Simulation summary

Within r2SCAN shifted to the HSE06 gap, La2CdPtO6 (P21/c) is found to have an onset of direct absorption at 1 per μm of 3.72 eV, a calculated onset above band gap of 0.45 eV, an onset of direct absorption at 10 per μm of 4.07 eV, a direct absorption at 589 nm of 0.00 per μm and an efficiency of an ideal solar cell 0.5 μm thick by direct absorption of 0.8 %.
Cs3KF4 (Cmmm) was studied in r2SCAN shifted to the HSE06 gap, where its onset of direct absorption at 1 per μm equals 7.68 eV, its calculated onset above band gap equals 0.51 eV, its onset of direct absorption at 10 per μm equals 8.39 eV, its direct absorption at 589 nm equals 0.00 per μm and its efficiency of an ideal solar cell 0.5 μm thick by direct absorption equals 0.0 %.
Li5TaO5 (C2/m) was studied in r2SCAN shifted to the HSE06 gap, where its onset of direct absorption at 1 per μm equals 5.65 eV, its calculated onset above band gap equals 0.24 eV, its onset of direct absorption at 10 per μm equals 6.11 eV, its direct absorption at 589 nm equals 0.00 per μm and its efficiency of an ideal solar cell 0.5 μm thick by direct absorption equals 0.0 %.
Within r2SCAN shifted to the HSE06 gap, LaIrH6 (R-3m) is found to have an onset of direct absorption at 1 per μm of 3.32 eV, a calculated onset above band gap of 0.01 eV, an onset of direct absorption at 10 per μm of 3.47 eV, a direct absorption at 589 nm of 0.00 per μm and an efficiency of an ideal solar cell 0.5 μm thick by direct absorption of 2.2 %.
Within r2SCAN+rVV10 shifted to the HSE06 gap, Rb3Ce2AcS6 (C2/m) is found to have an onset of direct absorption at 1 per μm of 3.21 eV, a calculated onset above band gap of 0.04 eV, an onset of direct absorption at 10 per μm of 5.41 eV, a direct absorption at 589 nm of 0.00 per μm and an efficiency of an ideal solar cell 0.5 μm thick by direct absorption of 2.0 %.
CaFe2Sb2(PO4)6 (R-3) was studied in r2SCAN+U shifted to the HSE06 gap, where its onset of direct absorption at 1 per μm equals 4.45 eV, its calculated onset above band gap equals 0.02 eV, its onset of direct absorption at 10 per μm equals 4.49 eV, its direct absorption at 589 nm equals 0.00 per μm and its efficiency of an ideal solar cell 0.5 μm thick by direct absorption equals 0.0 %.
Within r2SCAN shifted to the HSE06 gap, β-strontium orthosilicate is found to have an onset of direct absorption at 1 per μm of 6.96 eV, a calculated onset above band gap of 0.62 eV, an onset of direct absorption at 10 per μm of 7.58 eV, a direct absorption at 589 nm of 0.00 per μm and an efficiency of an ideal solar cell 0.5 μm thick by direct absorption of 0.0 %.
Within r2SCAN+rVV10 shifted to the HSE06 gap, C26H16CuN4O4 (P-1) is found to have an onset of direct absorption at 1 per μm of 4.28 eV, a calculated onset above band gap of 0.92 eV, an onset of direct absorption at 10 per μm of 4.92 eV, a direct absorption at 589 nm of 0.00 per μm and an efficiency of an ideal solar cell 0.5 μm thick by direct absorption of 0.1 %.